Task: estimate the r²SCAN+U result for Li4MnV3(PO4)4 (Pm).
Answer: width of the fully spin-polarized energy window below the VBM 0.01 eV and opposite-spin conduction band edge above the CBM 0.03 eV

Task: estimate the r2SCAN result for TcAuAl2 (P4/mmm).
Answer: D(E_F) 0.21 per eV per atom

Task: estimate the r²SCAN shifted to the HSE06 gap result for silver yttrium molybdate (YAgMo2O8) (I-4m2).
Answer: long-wavelength refractive index 2.05, high-frequency dielectric constant 4.21, real part of the complex refractive index at 589 nm 2.11, zero-frequency electronic birefringence Δn(0) 0.080, birefringence Δn at 589 nm 0.084 and Abbe number 25

Q: What does HSE06 give for MgLaPd2 (R-3m) (remark: doubtful: it includes the strain energy of another functional's geometry)?
A: The formation energy per atom is -0.91 eV atom⁻¹.